Calculations on Li4IBr2Cl [Pmn21] with r2SCAN+rVV10 yield a hole effective mass along b of 3.0 m_e, a mh* (∥ c) of 7.5 m_e and an effective hole mass parallel to a of 8.4 m_e.
With r2SCAN+U, we obtain for Ba2CrO4 [P21/m, no. 11] a mh* (3° from a) of 5.4 m_e, a hole effective mass along b of 14 m_e and a hole effective mass at 3° from the normal to the ab plane of 32 m_e.
Calculations on C8H4Cu3IN8 [C2/m] with r2SCAN+rVV10 yield a hole mass 16° off the bc-plane normal of 2.4 m_e, a hole effective mass along b of 3.0 m_e and a hole band mass in a direction inclined at 16° to [001] of 4.5 m_e.
With r2SCAN+rVV10, we obtain for C14H12CdO8S [P2/c, no. 13] a hole effective mass along b of 4.7 m_e.
With r2SCAN+rVV10, we obtain for NaLaI4 [P2/m, no. 10] a hole mass 5° off the bc-plane normal of 0.63 m_e, a hole effective mass along b of 2.3 m_e and a hole band mass in a direction inclined at 5° to [001] of 3.1 m_e.
With r²SCAN, we obtain for KNaSnF6 [Pna21, no. 33] a mh* (∥ c) of 34 m_e.
Calculations on K2B2Se3O10 [Pnma, no. 62] with r²SCAN yield a mh* (∥ c) of 4.1 m_e and a hole effective mass along b of 8.2 m_e.
Calculations on K2Ni(SO4)2·6H2O [P21/c] with r2SCAN+U yield a mh* (12° from a) of 5.0 m_e and a hole effective mass at 12° from the normal to the ab plane of 12 m_e.
Calculations on C12H14AgF6N6P [C2/c, no. 15] with r2SCAN+rVV10 yield an effective hole mass parallel to a of 2.1 m_e and a hole effective mass along b of 12 m_e.
With r2SCAN+rVV10, we obtain for CaYAgTe3 [Cmcm, no. 63] a mh* (∥ c) of 0.24 m_e, a hole effective mass along b of 1.2 m_e and an effective hole mass parallel to a of 1.3 m_e.
With r²SCAN, we obtain for tetragonal perovskite sodium tantalum oxide an effective mass of holes in the a–b plane of 2.8 m_e and a mh* (∥ c) of 1.1 m_e.
Calculations on Se2S [P1] with r2SCAN+rVV10 yield a m*h (26° off [110]) of 0.55 m_e, an effective hole mass at 28 degrees from the direction perpendicular to the a–c plane of 0.89 m_e and a hole band mass in a direction inclined at 16° to [001] of 3.0 m_e.
Calculations on manganese(II) pyroarsenate [C2/m, no. 12] with r2SCAN+U yield a hole effective mass along b of 3.0 m_e, a hole mass 30° off the bc-plane normal of 6.0 m_e and a hole band mass in a direction inclined at 30° to [001] of 13 m_e.
With r²SCAN, we obtain for Er3GaS6 [Cmc21, no. 36] an effective hole mass parallel to a of 0.36 m_e, a mh* (∥ c) of 0.93 m_e and a hole effective mass along b of 37 m_e.
Calculations on Sr4P2O [Cmce, no. 64] with r2SCAN+rVV10 yield a hole effective mass along b of 1.4 m_e, an effective hole mass parallel to a of 1.5 m_e and a mh* (∥ c) of 1.5 m_e.
Calculations on Rb2CdSnTe4 [I-42m, no. 121] with r2SCAN+rVV10 yield an effective mass of holes in the a–b plane of 0.81 m_e and a mh* (∥ c) of 1.1 m_e.
Calculations on Eu3SnI8 [R-3m, no. 166] with r2SCAN+rVV10 yield an effective mass of holes in the a–b plane of 12 m_e.
With r²SCAN, we obtain for KZr2(PO4)3 [R-3c] an effective mass of holes in the a–b plane of 1.8 m_e and a mh* (∥ c) of 6.0 m_e.
With r2SCAN+rVV10, we obtain for Ti2Se9 [P-1, no. 2] a mh* (21° from a) of 1.0 m_e, a m*h (21° off [111]) of 2.3 m_e and a m*h (20° off [01−1]) of 6.2 m_e.
Calculations on BaSb2Se4 [Cmcm, no. 63] with r2SCAN+rVV10 yield an effective hole mass parallel to a of 0.44 m_e, a mh* (∥ c) of 0.58 m_e and a hole effective mass along b of 0.60 m_e.
Calculations on K2CeBr4F2 [C2/m, no. 12] with r2SCAN+rVV10 yield a m*h (21° off [101]) of 0.65 m_e, a m*h (18° off [10−1]) of 7.0 m_e and a hole effective mass along b of 9.1 m_e.
With r²SCAN, we obtain for lanthanum scandate [P63/mmc, no. 194] an effective mass of holes in the a–b plane of 4.1 m_e and a mh* (∥ c) of 1.2 m_e.
Calculations on Cu3P11 [Cm, no. 8] with r²SCAN yield a hole band mass in a direction inclined at 13° to [001] of 0.25 m_e, a hole effective mass along b of 0.66 m_e and a hole mass 13° off the bc-plane normal of 1.4 m_e.
Calculations on cinnabar (HgS) [P3221] with r2SCAN+rVV10 yield an effective mass of holes in the a–b plane of 1.4 m_e and a mh* (∥ c) of 3.0 m_e.
Calculations on Ba3GaS4Br [Pnma, no. 62] with r2SCAN+rVV10 yield a mh* (∥ c) of 1.3 m_e, a hole effective mass along b of 1.7 m_e and an effective hole mass parallel to a of 3.2 m_e.
Calculations on Sr2Mn2O5 [Pbam] with r2SCAN+U yield a hole effective mass along b of 2.2 m_e, an effective hole mass parallel to a of 3.0 m_e and a mh* (∥ c) of 3.5 m_e.
With r2SCAN+rVV10, we obtain for lead(II) telluride [P63/mmc, no. 194] an effective mass of holes in the a–b plane of 0.33 m_e and a mh* (∥ c) of 0.19 m_e. Measurements on PbTe (Fm-3m) find a hole mass of 0.2 m_e (overall value). Measurements on PbTe (rock salt, Fm-3m) find a hole mass of 0.2 m_e.
With r2SCAN+U, we obtain for Ra3CaU2O9 [P-3m1, no. 164] a mh* (∥ c) of 40 m_e.
Calculations on Sc2PoS2 [Immm, no. 71] with r2SCAN+rVV10 yield an effective hole mass parallel to a of 0.12 m_e, a mh* (∥ c) of 0.54 m_e and a hole effective mass along b of 0.84 m_e.
Calculations on Gd6NiCl10 [P-1] with r2SCAN+rVV10 yield a mh* (3° from b) of 0.83 m_e, a hole mass 18° off the bc-plane normal of 2.5 m_e and a hole effective mass at 3° from the normal to the ab plane of 12 m_e.
Calculations on MoP4O12 [P-1, no. 2] with r2SCAN+U yield an effective hole mass parallel to a of 48 m_e.
Calculations on K2EuWO4(PO4) [Ibca] with r²SCAN yield a hole effective mass along b of 5.5 m_e and an effective hole mass parallel to a of 13 m_e.